DFT results

crystal & symmetry & functional & VB1–VB2 splitting [eV] \\
\hline
C$_7$H$_7$NO$_4$S & #14 & r2SCAN+rVV10 & 0.00 \\